First-principles data

Zn2SiO4 (space group I-42m), (301) surface, ending in O (out of ZnO) over half a plane of O, Zn (out of ZnO) and Si / r²SCAN / filled surface states above valence top: 0.70 eV / tensile surface stress averaged over directions: -0.9 N/m